{"compound": "rhombohedral S1 Se4 Zn5", "space_group": "#160", "method": "r²SCAN", "vib. entropy (50 K) [J/(mol K)]": 43, "vib. entropy (100 K) [J/(mol K)]": 123, "vib. entropy (200 K) [J/(mol K)]": 256, "vib. entropy (298 K) [J/(mol K)]": 347, "vib. entropy (600 K) [J/(mol K)]": 516, "vib. entropy (1000 K) [J/(mol K)]": 642}
{"compound": "triclinic B6 Ba3 Ge2 O16", "space_group": "#2", "method": "r²SCAN", "vib. entropy (50 K) [J/(mol K)]": 40, "vib. entropy (100 K) [J/(mol K)]": 124, "vib. entropy (200 K) [J/(mol K)]": 289, "vib. entropy (298 K) [J/(mol K)]": 432, "vib. entropy (600 K) [J/(mol K)]": 778, "vib. entropy (1000 K) [J/(mol K)]": 1085}